First-principles data

| compound | symmetry | theory | result |
|---|---|---|---|
| Ca$_2$LaAlO | No. 123 | DFT (LDA) | volume of the conventional unit cell 112.2 Å³; number of atoms in the cell 5 |
| ordered InP$_{0.2}$As$_{0.8}$ | No. 160 | PET-OMAD-S+D3(BJ) (machine-learned potential) | unit-cell volume (hexagonal axes) 804.6 Å³; number of atoms in the cell 30 |
| Se$_2$Br | No. 12 | rev-vdW-DF2 | cell volume V (12 atoms) 334.6 Å³; volume per atom 27.89 Å³ |
| Ca$_2$CuO$_2$Br$_2$ | No. 139 | r2SCAN+rVV10 | cell volume (14 atoms) 254.2 Å³ |